{"compound": "U3RuRh2Sn3", "space_group": "P-6", "method": "BEEF-vdW", "near-Fermi-level density of states (DOS, window half-width ≈ 0.2 eV) [states/eV per atom]": 1.440, "spin polarization ratio near the Fermi energy [%]": 70.53, "maximum site-projected spin moment [μ_B]": 2.155}
{"compound": "Al2Au2BaCa", "space_group": "P-3m1", "method": "r2SCAN", "real permittivity ε′ at 633 nm": -11, "ε″(633 nm)": 19}
{"compound": "Ag3AlTe4", "space_group": "I-42m", "method": "r2SCAN+rVV10", "interband imaginary permittivity ε″ at 3 eV": 1.2, "interband imaginary permittivity ε″ at 5 eV": 11}
{"compound": "BrF2MnNa", "space_group": "P2_1/m", "method": "r2SCAN+U", "E above hull [meV/atom]": 55, "theoretical density [g cm⁻³]": 3.64}
{"compound": "Pd2SiSn", "space_group": "Pmn2_1", "method": "r2SCAN", "formation energy from the elements [eV atom⁻¹]": -0.49}
{"compound": "tetragonal SnO2 (100)/cubic CdTe (110)", "method": "r2SCAN+rVV10", "interface separation energy [J m-2]": 0.733, "minimum distance across the interface d_min [Å]": 2.23, "interface dipole barrier [eV]": 1.16}
{"compound": "CeLaNa2O12Ti4", "space_group": "C2", "method": "r2SCAN+U", "cerium 4f occupation number per atom": 1.2, "occupied Ce 4f band center relative to the valence band maximum [eV]": -0.39, "titanium 3d occupation number per atom": 1.9, "occupied Ti 3d band center relative to the valence band maximum [eV]": -5.06, "oxygen 2p occupation number per atom": 4.9, "occupied O 2p band center relative to the valence band maximum [eV]": -4.02}
{"compound": "MnPd4Au4", "space_group": "I4/mmm", "method": "r2SCAN", "real permittivity ε′ at 633 nm": -5.1, "ε″(633 nm)": 17}
{"compound": "CdK6O4", "space_group": "P6_3mc", "method": "r2SCAN", "ion-clamped dielectric constant (r²SCAN)": 3.14}
{"compound": "SrSbS2F", "space_group": "P-1", "system": "Sn on Sb's site, site 2i at 0.27 0.6 0.63", "method": "HSE06", "remark": "further charges may be stable", "(1+/1-) transition level above the valence band [eV]": 1.10, "(1+/1-) transition level below the conduction band [eV]": 0.95}
{"compound": "Cd2F7Na2Rb", "space_group": "I4/mmm", "method": "r2SCAN", "V/N [A^3/atom]": 15.5}
{"compound": "Ta8Pd", "space_group": "I4/mmm", "method": "r2SCAN", "remark": "metallic, and in good metals electrons carry most of the heat", "B/G": 2.71, "longitudinal acoustic velocity [km s⁻¹]": 4.37, "sound velocity v_T (shear mode) [km s⁻¹]": 2.17, "average speed of sound [km s⁻¹]": 2.44, "Debye temperature [K]": 279, "lower limit of lattice thermal conductivity [W/(m K)]": 0.72}
{"compound": "Fe4P12U", "space_group": "Im-3", "method": "r2SCAN", "magnetic moment per atom [μB per atom]": 0.12, "experiment": "saturation moment per atom = 0.112 μB (filled skutterudite, single crystal, 1.9 K, magnetisation reached at 3 T)"}
{"compound": "Sr2Zn3Ga", "space_group": "Cm", "method": "r2SCAN", "L* (CIELAB colour)": 83, "CIELAB a*": -3, "CIE 1976 b* coordinate": 7, "chroma C*": 8}
{"compound": "zirconium pyroarsenate", "space_group": "P2_1/c", "method": "HSE06", "calculated smallest direct gap [eV]": 6.15, "bandgap calculated with spin–orbit coupling (SOC) [eV]": 6.12}
{"compound": "LaO6Rh2", "space_group": "P-31m", "method": "r2SCAN", "bulk modulus B_0 [GPa]": 148}
{"compound": "AsBa2F7", "space_group": "C2/c", "method": "r2SCAN", "electron effective mass [m_e]": 3.20}
{"compound": "AgGeY2", "space_group": "Amm2", "method": "r2SCAN", "G [GPa]": 44.5, "modulus of elasticity [GPa]": 112, "Poisson's ratio ν": 0.26, "theoretical density [g cm⁻³]": 6.16, "bulk modulus [GPa]": 76.0, "elastic anisotropy index Aᵁ": 0.37}
{"compound": "Co3Ge4MnNi4", "space_group": "Pnnm", "method": "r2SCAN", "bulk modulus B_0 [GPa]": 167}
{"compound": "Br6CdCs2H2", "space_group": "C2/m", "method": "r2SCAN+rVV10", "V_zz at the H nucleus [×10²¹ V/m²]": 1.70, "H quadrupolar asymmetry parameter η_Q": 0.05, "size of the H NMR quadrupolar coupling C_Q [MHz]": 0.118, "highest pure quadrupole resonance frequency of hydrogen [MHz]": 0.090}
{"compound": "Li2NpS4Y", "space_group": "P2/m", "method": "HSE06", "calculated band-gap energy [eV]": 1.80}
{"compound": "Br7FrTi2", "space_group": "P2_1/m", "method": "r2SCAN+U+rVV10", "electron mass parallel to the c-axis [m_e]": 6.8}
{"compound": "MoS6Se2Sn3", "space_group": "C2/m", "method": "r2SCAN", "near-Fermi-level density of states (DOS, window half-width ≈ 0.4 eV) [states/eV per atom]": 0.469}
{"compound": "Co2RuV", "space_group": "P4/mmm", "method": "rSCAN", "near-Fermi-level density of states (DOS, window half-width ≈ 0.2 eV) [states/eV per atom]": 0.904, "average v_F [10⁵ m/s]": 3.455}